Calculated properties

Within DFT-PBEsol, Al3NPSb in Cm, #8 (remark: doubtful: it relaxed to a cell whose proportions differ from the given one's by over 8%) is found to have a unit cell volume of 218.8 Å³ and a number of formula units Z of 2.
Within DFT-PBEsol, ZrW2N3 in P-3m1, #164 is found to have a volume of the conventional unit cell of 63.28 Å³ and a number of formula units Z of 1.